{"compound": "RbNiCoCl6", "space_group": "P312", "method": "r2SCAN+U+rVV10", "energy above hull [meV/atom]": 84, "density [g/cm³]": 2.98}
{"compound": "SrAu2In2", "space_group": "Pnma", "method": "r2SCAN", "field gradient Vzz (Sr) [×10²¹ V/m²]": 2.09, "field gradient's asymmetry (Sr)": 0.15, "quadrupole coupling size (Sr) [MHz]": 15.4, "highest NQR line (Sr) [MHz]": 2.56}
{"compound": "La2Pt4AuSn3", "space_group": "P-4m2", "method": "r2SCAN", "plasma frequency [eV]": 4.11, "rms Fermi velocity [×10⁵ m/s]": 5.44, "resistivity times mean free path [×10⁻¹⁶ Ω m²]": 16.8, "lowest plasma frequency [eV]": 2.40, "highest plasma frequency [eV]": 4.74, "resistivity times mean free path along best axis [×10⁻¹⁶ Ω m²]": 12.8}
{"compound": "glassy CoZrB (atomic ratio Co:Zr:B = 73:15:12)", "method": "r2SCAN", "remark": "a learned potential made the glass", "density [g/cm³]": 8.11}
{"compound": "B2Al5As4Sb3", "space_group": "R3m", "method": "MACE-MPA-0 (machine-learned potential)", "volume [Å³ per atom]": 23.0}
{"compound": "Sn2TeS3", "space_group": "C2/m", "system": "Al on Sn's site, site 4i at 0.25 0 0.5", "method": "r2SCAN+rVV10 with HSE06 band edges", "zero phonon line (electron capture at charge 0) [eV]": 0.66, "relaxation energy (electron capture at charge 0) [eV]": 0.28, "mean phonon energy (electron capture at charge 0) [meV]": 24, "lower bound on the Huang Rhys factor (electron capture at charge 0)": 12.0, "classical barrier to nonradiative capture (electron capture at charge 0) [eV]": 0.12, "emission peak if radiative (electron capture at charge 0) [eV]": 0.38}
{"compound": "As2O5", "space_group": "C2/c", "system": "(10-1) surface", "method": "r2SCAN+rVV10", "surface energy [J/m²]": 1.09}
{"compound": "ZrPd5Au6", "space_group": "Cmmm", "method": "r2SCAN", "formation energy [eV per atom]": -0.31}
{"compound": "CsHBr2", "space_group": "I4/mcm", "system": "+2.25% shear deformation between [110] and [001]", "method": "LDA", "electron effective mass [electron masses]": 0.35}
{"compound": "V8Mo4Cr", "space_group": "C2/m", "system": "(100) surface, 8.5 Å film", "method": "HSE03", "work function [eV]": 3.89}
{"compound": "Li2CdSiSe3Te", "space_group": "Cm", "method": "TPSS", "electron effective mass [electron masses]": 0.19}
{"compound": "ordered PtSi0.75Ge0.25", "space_group": "Pm", "method": "r2SCAN", "shortest distance from Pt to its first shell of neighbours [Å]": 2.398, "longest distance from Pt to its first shell of neighbours [Å]": 3.012}